Calculations on Mn₃Co₂Ni₇ in Pmmm (pressurized to 12 GPa) with GGA-PBEsol yield a first-shell Mn bond distance (max.) of 2.448 Å and a dilatation ΔV/V of -5.093 %.
Calculations on Mn5Fe in Cm (-1.6% biaxial strain in the (100) plane) with r²SCAN yield a first-shell Mn bond distance (max.) of 2.480 Å and a strain perpendicular to the (100) plane of 1.375 %.